| formula | symmetry | system | theory | remark | result |
|---|---|---|---|---|---|
| a-Si79N16H5 (at.%, mass density 2.418 g cm⁻³) | - | - | r2SCAN with HSE06's shift | a learned potential made the glass; this method failed a lab check: refractive index | optical constant n at 633 nm 3.791 |
| ScKO2 | #166 | at T = 300 K | r2SCAN meta-GGA | - | third-order force as a percentage of the second-order force for classical thermal displacements 16; percentage contribution of four-phonon processes to the scattering of heat-carrying phonons 7; percent of lattice heat conduction due to interband phonon tunneling 2 |